DFT results

Within DFT-r2SCAN, Zr2Rh6B [Fm-3m] is found to have a real part ε1 of the complex permittivity for 633 nm light of 11 and an ε2 at 633 nm of 22. CaAsI [P21/m] was studied in r²SCAN+rVV10, where its real part ε1 of the complex permittivity for 633 nm light equals 7.4 and its ε2 at 633 nm equals 5.8. CrB-type ZrPt was studied in DFT-r2SCAN, where its real part ε1 of the complex permittivity for 633 nm light equals -1.6 and its ε2 at 633 nm equals 17. mercuric selenide (HgSe) [Pmmn] was studied in r²SCAN+rVV10, where its real part ε1 of the complex permittivity for 633 nm light equals 11 and its ε2 at 633 nm equals 9.8. Y2Ni2Zn [Immm] was studied in DFT-r2SCAN, where its real part ε1 of the complex permittivity for 633 nm light equals -1.3 and its ε2 at 633 nm equals 19. LaMg2Al10 [Fmmm] was studied in DFT-r2SCAN, where its real part ε1 of the complex permittivity for 633 nm light equals -34 and its ε2 at 633 nm equals 28. SrMoMnP2 [I-4m2] was studied in DFT-r2SCAN, where its real part ε1 of the complex permittivity for 633 nm light equals 4.3 and its ε2 at 633 nm equals 15. TmPtAs [P63/mmc] was studied in DFT-r2SCAN, where its real part ε1 of the complex permittivity for 633 nm light equals 1.7 and its ε2 at 633 nm equals 15. Within DFT-r2SCAN, CrMnCoGe [F-43m] is found to have a real part ε1 of the complex permittivity for 633 nm light of 19 and an ε2 at 633 nm of 16. Within DFT-r2SCAN, Zr5Rh2Al4 [Pbam] is found to have a real part ε1 of the complex permittivity for 633 nm light of 0.08 and an ε2 at 633 nm of 25. Within DFT-r2SCAN, Sc4MgCo3 [P4/mmm] is found to have a real part ε1 of the complex permittivity for 633 nm light of 4.5 and an ε2 at 633 nm of 16. Mg2PdAu4 [I4/mmm] was studied in DFT-r2SCAN, where its real part ε1 of the complex permittivity for 633 nm light equals -12 and its ε2 at 633 nm equals 15. Zr2RhB6 [Pbam] was studied in DFT-r2SCAN, where its real part ε1 of the complex permittivity for 633 nm light equals 3.5 and its ε2 at 633 nm equals 17. Within r²SCAN+rVV10, Ba2PtAgN [P4/mmm] is found to have a real part ε1 of the complex permittivity for 633 nm light of -0.27 and an ε2 at 633 nm of 6.1. Eu3Rh2B2N3 [I4/mmm] was studied in DFT-r2SCAN, where its real part ε1 of the complex permittivity for 633 nm light equals -0.48 and its ε2 at 633 nm equals 12. Within DFT-r2SCAN, MgPdPtAl [F-43m] is found to have a real part ε1 of the complex permittivity for 633 nm light of -9.1 and an ε2 at 633 nm of 5.6.